Simulation summary

Within r²SCAN+rVV10, triclinic C₉H₁₁FN₂O₃ (space group P-1) is found to have a hole effective mass at 8 degrees from the crystallographic a direction of 4.7 m_e and a mh* (2° from c) of 18 m_e.
Within r2SCAN, orthorhombic WV₃Ge₈ (space group Immm) is found to have a mean density of states in a window of roughly ±0.4 eV centred on EF of 0.391 states/eV per atom.
La4Si4I3 (space group C2/m) was studied in r²SCAN+rVV10, where its ħω_p equals 1.58 eV, its rms band velocity at the Fermi level equals 3.31 ×10⁵ m/s, its λ × ρ0 equals 79.3 ×10⁻¹⁶ Ω m², its lowest plasma frequency ωp equals 0.33 eV, its ħω_p (max) equals 2.48 eV and its product of bulk resistivity and mean free path (ρ0λ) along the optimal axis equals 37.2 ×10⁻¹⁶ Ω m².
monoclinic FeBiCa₂O₆ (space group C2/m) was studied in r²SCAN+U (remark: has imaginary modes; without LO-TO splitting), where its top zone-centre optical mode equals 647 1/cm.
Within r²SCAN with HSE06 band edges, a Mg-on-Cu substitution in orthorhombic NbCu₃Se₂S₂ (space group Cmm2) (4c lattice site at (0.25, 0.25, 0.48) in reduced coordinates) (remark: further charges may be stable) is found to have a number of unpaired spins in charge state +1 of 0.00 and a number of unpaired spins in charge state 0 of 1.
Within MACE-MPA-0 (machine-learned potential), HfZrNi2Si4 (space group P4mm) is found to have a G_Hill of 89.24 GPa, a polycrystalline Young's modulus (Hill) of 219.4 GPa, an elastic stiffness c11 of 243.6 GPa, an elastic stiffness c12 of 94.87 GPa, an elastic stiffness c13 of 100.7 GPa and an elastic stiffness c33 of 159.2 GPa.
Within r2SCAN, monoclinic ZnAgF₄ (space group P2₁/c) is found to have an elastic constant C46 of -19.7 GPa.
tetragonal Ti₂LaSrO₆ (space group I-42m) was studied in r²SCAN+U, where its number of electrons in occupied 5d states per La atom equals 1.1, its mean energy of the filled lanthanum 5d states measured from the Fermi level equals -6.14 eV, its number of electrons in occupied 4f states per La atom equals 0.2, its mean energy of the filled lanthanum 4f states measured from the Fermi level equals -4.92 eV, its number of electrons in occupied 3d states per Ti atom equals 2.0 and its mean energy of the filled titanium 3d states measured from the Fermi level equals -5.44 eV.
Within r2SCAN, orthorhombic In₃Pd₂Ir (space group Cmmm) is found to have a number of electrons in occupied 5d states per Ir atom of 8.2, a mean energy of the filled iridium 5d states measured from the Fermi level of -2.60 eV, a number of electrons in occupied 4d states per Pd atom of 9.4, a mean energy of the filled palladium 4d states measured from the Fermi level of -3.42 eV, a number of electrons in occupied 5s states per In atom of 1.0 and a mean energy of the filled indium 5s states measured from the Fermi level of -7.03 eV.
trigonal WCrTlO₆ (space group P312) was studied in r²SCAN+U, where its mean Bader atomic volume of thallium equals 15.4 Å^3, its mean Bader atomic volume of chromium equals 7.6 Å^3, its mean Bader atomic volume of tungsten equals 8.5 Å^3 and its mean Bader atomic volume of oxygen equals 12.7 Å^3.
Within rev-vdW-DF2, a freestanding sheet of monoclinic Bi₂Sb₄SeTe₈ (space group Cm) (1L nanosheet) is found to have a direction-averaged hole mass mh (harmonic mean) of 0.504 m_e.
Within HSE06, Ca2Sc2O5 (space group Cmcm) is found to have a calculated Eg of 4.91 eV.
monoclinic YO₂H₂I (space group P2₁/m) was studied in HSE06, where its calculated band gap of the monolayer equals 3.57 eV.
Within r²SCAN+rVV10, orthorhombic GdCl₃ (gadolinium trichloride) (space group Cmcm) is found to have a hole density-of-states effective mass of 1.6 m_e, an effective density of states for holes at T = 300 K of 5.3e+19 per cm³, an E(VB) − E(VB−1) in the spin channel of the valence-band maximum of 0.14 eV and a separation of the valence-band edges of the two spin channels of 0.01 eV.
Within r2SCAN, monoclinic KBaSiO₄H (space group P2₁) is found to have a hole effective mass along [10−1] of 3.5 m_e, a hole eff. mass (3° from [101]) of 5.9 m_e and a b-axis hole mass mh,b of 6.2 m_e.
monoclinic Cu₂FeSc₈ (space group C2/m) was studied in r2SCAN, where its shear modulus equals 37.2 GPa, its Young's modulus of elasticity equals 95.0 GPa, its lateral contraction ratio ν equals 0.28, its density ρ equals 4.10 g/cm3, its inverse volume compressibility equals 70.6 GPa and its elastic anisotropy index Aᵁ equals 0.29.
Rh2TiGa (space group Fm-3m) was studied in r2SCAN, where its real part of the relative permittivity at 633 nm equals 19 and its imaginary part of the relative permittivity at 633 nm equals 18.
Within r²SCAN+rVV10, amorphous Si–B–O–N (31.8 at.% Si, 4.8 at.% B, 48.9 at.% O and 14.6 at.% N) (remark: a learned potential made the glass) is found to have a dielectric constant (electronic part) of 2.48 and a static permittivity εs of 4.52.
Within PBEsol, In3GaPSb3 (space group Pm) (+1.5% shear strain between [001] and [010]) is found to have a lowest zone-center optical phonon frequency (negative if imaginary) of 25.64 1/cm.
Zr15WO9N16 (space group R3) was studied in r2SCAN, where its E_form equals -2.32 eV per atom.
Within r²SCAN+rVV10, orthorhombic AgLuBaTe₃ (space group Cmcm) is found to have an energy above the convex hull of 0.0 meV atom⁻¹, an atomization energy per atom of 4.34 eV per atom, a density ρ of 7.10 g/cm3 and a spin-orbit-corrected formation energy per atom of -1.413 eV per atom.
tetragonal GaZn₂PN₄ (space group I-42m) was studied in HSE06, where its calculated Eg equals 3.27 eV.
hexagonal TlHgPr (space group P-62m) was studied in r2SCAN, where its E_form equals -0.45 eV per atom.
A Rb-on-Dy antisite defect in rhombohedral DyRbO₂ (space group R-3m) was studied in r²SCAN with HSE06 band edges (remark: further charges may be stable), where its emission FWHM at 300 K for electron capture in charge state -1 equals 0.58 eV.